First-principles data

formula & space group & functional & remark & net magnetization [μ_B/atom] \\
\hline
VNiIr$_{2}$ & P4/mmm & r²SCAN & - & 0.09 \\
ScCrPd$_{4}$Ga$_{2}$ & P4/mmm & r²SCAN & - & 0.00 \\
GaHfNbO$_{6}$ & Pna2$_{1}$ & HSE & - & 0.00 \\
RuMo$_{7}$(P$_{2}$O$_{7}$)$_{8}$ & P-1 & r2SCAN+U & the magnetic order is undecided & 0.10 \\